Calculated properties

* rhombohedral LaNaSe₂ (R3̄m, #166): r2SCAN+rVV10 and r2SCAN vibrational frequency with the highest IR intensity 137 1/cm, integrated molar absorption coefficient of the strongest IR band 666 km/mol, sum of IR intensities 980 km/mol, max. polar LO freq. 218 1/cm
* monoclinic TiNaKO₃ (C2/c, #15): r2SCAN meta-GGA vibrational frequency with the highest IR intensity 359 1/cm, integrated molar absorption coefficient of the strongest IR band 1157 km/mol, sum of IR intensities 3818 km/mol, max. polar LO freq. 866 1/cm
* Sc2TeO6 (P321): r2SCAN meta-GGA vibrational frequency with the highest IR intensity 426 1/cm, integrated molar absorption coefficient of the strongest IR band 1717 km/mol, sum of IR intensities 8817 km/mol, max. polar LO freq. 795 1/cm
* cubic radium difluoride (RaF₂) (Fm3̄m, #225): r2SCAN meta-GGA vibrational frequency with the highest IR intensity 170 1/cm, integrated molar absorption coefficient of the strongest IR band 615 km/mol, sum of IR intensities 615 km/mol, max. polar LO freq. 313 1/cm
* monoclinic C₂H₉Ag₂N₂S₃Sb (Pc, #7): r2SCAN+rVV10 and r2SCAN vibrational frequency with the highest IR intensity 2370 1/cm, integrated molar absorption coefficient of the strongest IR band 3288 km/mol, sum of IR intensities 10104 km/mol, max. polar LO freq. 3431 1/cm
* monoclinic AgYCaS₃ (C2/m, #12): r2SCAN meta-GGA vibrational frequency with the highest IR intensity 191 1/cm, integrated molar absorption coefficient of the strongest IR band 887 km/mol, sum of IR intensities 2764 km/mol, max. polar LO freq. 335 1/cm
* Lu11Y5O24 (C2): r2SCAN meta-GGA vibrational frequency with the highest IR intensity 281 1/cm, integrated molar absorption coefficient of the strongest IR band 4444 km/mol, sum of IR intensities 30724 km/mol, max. polar LO freq. 621 1/cm
* orthorhombic Cu₃O₆As (Cmc2₁, #36): r2SCAN and HSE06 vibrational frequency with the highest IR intensity 467 1/cm, integrated molar absorption coefficient of the strongest IR band 561 km/mol, sum of IR intensities 4930 km/mol, max. polar LO freq. 904 1/cm
* triclinic SnAg₂BaTe₃S (P1, #1): r2SCAN+rVV10 and r2SCAN vibrational frequency with the highest IR intensity 325 1/cm, integrated molar absorption coefficient of the strongest IR band 383 km/mol, sum of IR intensities 1287 km/mol, max. polar LO freq. 339 1/cm
* hexagonal FeCa₆N₅ (P6₃/mcm, #193): r2SCAN and HSE06 vibrational frequency with the highest IR intensity 690 1/cm, integrated molar absorption coefficient of the strongest IR band 2814 km/mol, sum of IR intensities 10349 km/mol, max. polar LO freq. 748 1/cm
* tetragonal thorium oxide telluride (ThOTe) (P4/nmm, #129): r2SCAN meta-GGA vibrational frequency with the highest IR intensity 270 1/cm, integrated molar absorption coefficient of the strongest IR band 1422 km/mol, sum of IR intensities 2627 km/mol, max. polar LO freq. 549 1/cm
* brannerite-type copper(II) metavanadate (C2/m, #12): r2SCAN and HSE06 vibrational frequency with the highest IR intensity 523 1/cm, integrated molar absorption coefficient of the strongest IR band 4379 km/mol, sum of IR intensities 11534 km/mol, max. polar LO freq. 989 1/cm